First-principles data

We ran r²SCAN on ordered Mg0.75Zn0.25 (space group Cmcm, #63) and found that its real part of the dielectric constant at a wavelength of 633 nm is -35 and its imaginary part of the dielectric function at 633 nm is 20.